DFT results

formula; symmetry; functional; bulk modulus [GPa]
RuIrNiAl3; P4mm; PBEsol; 212